{"formula": "2H delafossite GaCuO2", "case": "under uniaxial strain of +2% in the [0001] direction", "xc": "GGA-PBEsol", "εs": 10.8}
{"formula": "VNaTeO5", "sg": "P21/c", "xc": "r²SCAN", "εs": 12.6}
{"formula": "BaY2S2Se2", "sg": "Cccm", "case": "on the lattice of BaIn2S2Se2", "xc": "GGA-PBEsol", "εs": 10.9}
{"formula": "In2O3", "sg": "R-3", "case": "+2.25% shear strain between [11-20] and [1-100]", "xc": "GGA-PBEsol", "remark": "doubtful", "εs": 12.2}
{"formula": "CsPO2F2", "sg": "Pnma", "xc": "r²SCAN", "εs": 4.5}
{"formula": "Ca3Si2As4", "sg": "P21/c", "xc": "r²SCAN", "εs": 15.1}
{"formula": "yttrium sulfide YS2", "sg": "C2/m", "xc": "GGA-PBEsol", "εs": 12.0}
{"formula": "strontium tin oxide Sr6SnO8", "sg": "Fm-3m", "xc": "r²SCAN", "εs": 12.1}